Computed values

formula & symmetry & system & method & remark & result \\
\hline
monoclinic strontium aluminosilicate & C2/c & - & DFT (r2SCAN) & - & mean atomic volume 13.5 A^3/atom \\
monoclinic RaHf(AsO4)2 & C2/m & - & DFT (r2SCAN) & - & energy above the hull (EAH) 0.0 meV/atom; cohesive energy 5.43 eV per atom; density 5.74 g/cc; DFT+SOC formation energy -2.400 eV per atom \\
tetragonal Cs2Ga3 & I4/mmm & - & hybrid DFT (HSE06) & - & calculated lowest direct bandgap 0.52 eV; bandgap calculated with spin–orbit coupling (SOC) 0.17 eV; calculated minimum vertical band gap in the presence of SOC 0.55 eV \\
orthorhombic NbBi & Pmma & - & r2SCAN+rVV10 & - & exfoliation energy 34.4 meV Å⁻²; exfoliation energy E_exf 111 meV/atom; Fermi-level DOS of the isolated layer 0.44 per eV per atom; work function W of the 2D sheet 4.13 eV; overall nucleus-to-nucleus thickness of the 2D sheet 5.43 Å \\
monoclinic Cs2GeSe3 & C2/m & - & DD-RSH-CAM with spin-orbit coupling & - & calculated bandgap 3.72 eV \\
δ-germanium disulphide & - & native sulfur interstitial (S_i) & r2SCAN+rVV10 with HSE06 band edges & further charges may be stable & unpaired-electron count n_unp at a net charge of +2 0.00; unpaired-electron count n_unp at a net charge of +1 1; unpaired-electron count n_unp at a net charge of 0 0.00; unpaired-electron count n_unp at a net charge of -2 0.00 \\
half-Heusler yttrium platinum antimonide & - & selenium-for-antimony substitution (SeSb), defect formation energy minimized over growth conditions & r2SCAN with HSE06 band edges & further charges may be stable & formation energy at the VBM for charge state +1 1.25 eV; formation energy at the VBM for charge state 0 2.04 eV \\
monoclinic Pd2Cu2Au3 & C2/m & - & DFT (r2SCAN) & - & mean atomic volume 15.1 A^3/atom \\